compound	symmetry	case	method	result
Y2Cu2Ag	P4/mbm	-	r2SCAN meta-GGA	E_hull 31 meV/atom; atomization energy per atom 4.02 eV per atom; total density of states (TDOS) at EF 0.85 per eV per atom; bare electronic specific heat coefficient γ 9.95 mJ/(mol K²); ρ 6.74 g/cm³
Ag₂Ca₂F₇	C2/m	-	r2SCAN meta-GGA	E_hull 107 meV/atom; atomization energy per atom 4.25 eV per atom; total density of states (TDOS) at EF 0.26 per eV per atom; bare electronic specific heat coefficient γ 6.7 mJ/(mol K²); ρ 4.35 g/cm³
Ba₂PI	R3̄m	element: Ba	r2SCAN+rVV10, harmonic	edge wavenumber ratio ν_high/ν_low for the first gap in the r2SCAN lattice vibration spectrum (1 in the absence of a gap) 1.25; E_ZPE (r2SCAN) 19.4 meV/atom; phonon entropy at 298 K calculated with r2SCAN 184.8 J/(mol K); barium phonon band centre ωav (r2SCAN) 83 cm^-1; average force constant of the Ba atoms from the r2SCAN meta-GGA 63 N/m; square root of the one-axis MSD of barium atoms at 0 K calculated with the r²SCAN functional 0.0415 Å
CaLaPt2Ga2	P-3m1	-	r2SCAN meta-GGA	E_hull 37 meV/atom; atomization energy per atom 4.86 eV per atom; total density of states (TDOS) at EF 0.61 per eV per atom; bare electronic specific heat coefficient γ 8.70 mJ/(mol K²); ρ 9.02 g/cm³; SOC-corrected formation energy -1.006 eV per atom
Rb2Cu3AcF12	R-3m	-	r2SCAN meta-GGA	E_hull 25 meV/atom; atomization energy per atom 4.22 eV per atom; total density of states (TDOS) at EF 0.04 per eV per atom; bare electronic specific heat coefficient γ 1.8 mJ/(mol K²); ρ 5.00 g/cm³; SOC-corrected formation energy -2.709 eV per atom
Li₄ZrO₄ (lithium orthozirconate)	Cmcm	-	r2SCAN, quasi-harmonic to first order, at constant pressure, with the electrons' part, if any	CP (r²SCAN, T = 300 K) 167.4 J/(mol K)
GeV₂S₅	P4̄m2	-	PET-OMat, harmonic, at constant volume, on a structure that the potential relaxed and DFT didn't	harmonic vibrational heat capacity at T = 298 K using a machine-learning force field (MLFF) 176.0 J/(mol K)
V₃LaO₉	C222₁	-	r2SCAN meta-GGA	phonon entropy at 50 K 36 J/(mol K); phonon entropy at 100 K 96 J/(mol K); phonon entropy at 200 K 207 J/(mol K); phonon entropy at 298 K 294 J/(mol K); phonon entropy at 600 K 481 J/(mol K); phonon entropy at 1000 K 636 J/(mol K)